DFT results

At the DFT (r2SCAN) level, neodymium orthotantalate (#15) shows a Fröhlich coupling constant α for electrons of 2.93, a polaron binding energy E_pol (electron) of 192 meV, an e⁻ polaron eff. mass of 2.1 m_e, a Fröhlich polaron coupling constant for holes of 4.14, a binding energy of the hole polaron of 277 meV and an average ħω_LO of 63 meV.
At the r2SCAN shifted to the HSE06 gap + spin-orbit coupling level, CdRa2PoO6 (#225) shows a linear absorption coefficient (direct transitions, 589 nm) of 7.3 per μm and an ideal solar cell efficiency for a 0.5 μm thick absorber with direct absorption only of 20.8 %.
Measurements on ZnAg2GeS4 (phase not stated) find a formation enthalpy of -449.2 kJ/mol (298 K). At the hybrid DFT (HSE06) level, kesterite-type ZnAg2GeS4 shows a formation energy of -0.50 eV/atom.
According to DFT (r2SCAN), RuY2O4F (#87) (remark: the magnetic order is undecided) has a maximum local magnetic moment of 0.13 μB, a magnetization of 0.03 T, an absolute value of the spin polarization at EF of 73 % and an energy of the lowest non-ferromagnetic order relative to the ferromagnetic state of 1.4 meV per magnetic atom.